Calculated properties

| Crystal | Space group | Case | Functional | Remark | Result |
|---|---|---|---|---|---|
| β-silver metavanadate | No. 8 | Cl incorporated on the O sublattice (Cl_O), crystallographic site 2a located at 0.43, 0, 0.85 | r2SCAN with HSE06 band edges | further charges may be stable | charge-state transition level (+/0) referenced to the VBM 1.43 eV; charge-state transition level (+/0) under the CBM 1.42 eV |
| ordered Hf0.5Zr0.5O2 | No. 65 | Ta incorporated on the Zr sublattice (TaZr) | r2SCAN with HSE06 band edges | further charges may be stable | charge-state transition level (+/0) referenced to the VBM 4.43 eV |
| zinc-blende gallium phosphide | - | Mg–Mg complex (MgGa–MgGa) | r²SCAN | - | charge-state transition level (-/2-) referenced to the VBM 0.28 eV |
| HgBeSe2 | No. 122 | F incorporated on the Se sublattice (FSe) | HSE | - | charge-state transition level (+/-) referenced to the VBM 1.35 eV; charge-state transition level (+/-) under the CBM 0.51 eV |
| sulvanite-type copper tantalum telluride | - | Fe incorporated on the Ta sublattice (FeTa) | r2SCAN+rVV10 with HSE06 band edges | - | charge-state transition level (+/0) referenced to the VBM 0.35 eV; charge-state transition level (+/0) under the CBM 1.36 eV; charge-state transition level (0/-) referenced to the VBM 0.78 eV; charge-state transition level (0/-) under the CBM 0.94 eV; charge-state transition level (-/2-) referenced to the VBM 1.22 eV; charge-state transition level (-/2-) under the CBM 0.49 eV |
| RbPaS3 | Pm-3m | F on S's site | r2SCAN+rVV10 with HSE06 band edges | - | charge-state transition level (+/0) referenced to the VBM 1.51 eV; charge-state transition level (+/0) under the CBM 0.62 eV |
| glassy O71.43Ta28.57 | - | Ga incorporated on the Ta site (GaTa), arithmetic mean over sites | HSE | this method failed its lab check; a learned potential made the glass; the carrier often lies away from the defect | charge-state transition level (2-/3-) referenced to the VBM 4.72 eV; charge-state transition level (2-/3-) under the CBM 0.17 eV; charge-state transition level (2-/4-) referenced to the VBM 4.70 eV; charge-state transition level (2-/4-) under the CBM 0.18 eV |
| Cu2CdSiSe2S2 | No. 5 | Cd vacancy (VCd) | r2SCAN with HSE06 band edges | further charges may be stable | charge-state transition level (-/2-) referenced to the VBM 0.38 eV; charge-state transition level (-/2-) under the CBM 1.49 eV |
| Zn3BeTe4 | No. 121 | Al incorporated on the Be sublattice (AlBe) | r2SCAN+rVV10 with HSE06 band edges | - | charge-state transition level (+/-) referenced to the VBM 2.23 eV; charge-state transition level (+/-) under the CBM 0.55 eV |
| 3C-SiC | F-43m | N on C's site next to P on Si's site | r²SCAN | - | charge-state transition level (2+/0) referenced to the VBM 1.53 eV |
| antimony sulfate | No. 14 | native O interstitial (O_i) | r2SCAN with HSE06 band edges | - | charge-state transition level (-/2-) referenced to the VBM 1.89 eV; charge-state transition level (-/2-) under the CBM 3.69 eV |
| α-PbO2-type titanium dioxide | - | Ti vacancy (VTi) | HSE | - | charge-state transition level (2+/+) referenced to the VBM 0.18 eV; charge-state transition level (2+/+) under the CBM 4.01 eV; charge-state transition level (+/4-) referenced to the VBM 1.59 eV; charge-state transition level (+/4-) under the CBM 2.60 eV |
| ordered Hf0.75Zr0.25O2 | No. 1 | O vacancy (VO), crystallographic site 1a located at 0.34, 0.64, 0.6 | HSE | - | charge-state transition level (2+/+) referenced to the VBM 3.62 eV; charge-state transition level (2+/+) under the CBM 2.16 eV; charge-state transition level (+/0) referenced to the VBM 4.10 eV; charge-state transition level (+/0) under the CBM 1.68 eV |
| zincblende magnesium telluride | - | I incorporated on the Te sublattice (ITe) | r2SCAN+rVV10 with HSE06 band edges | - | charge-state transition level (+/0) referenced to the VBM 3.11 eV; charge-state transition level (+/0) under the CBM 0.22 eV; charge-state transition level (0/-) referenced to the VBM 3.33 eV; charge-state transition level (0/-) under the CBM 0.00 eV |
| MgHgSi2P4 | No. 82 | O incorporated on the P sublattice (OP) | HSE | further charges may be stable | charge-state transition level (+/-) referenced to the VBM 1.43 eV; charge-state transition level (+/-) under the CBM 0.77 eV |
| Sb2O3 | Pccn | Fe on Sb's site | HSE | further charges may be stable | charge-state transition level (+/0) referenced to the VBM 0.15 eV; charge-state transition level (+/0) under the CBM 3.04 eV; charge-state transition level (0/-) referenced to the VBM 0.82 eV; charge-state transition level (0/-) under the CBM 2.37 eV; charge-state transition level (-/3-) referenced to the VBM 3.15 eV; charge-state transition level (-/3-) under the CBM 0.05 eV |